Simulation summary

[PBEsol] AlGaV₂O₈ (space group Cm): unit cell volume = 263.3 Å³, number of formula units Z = 2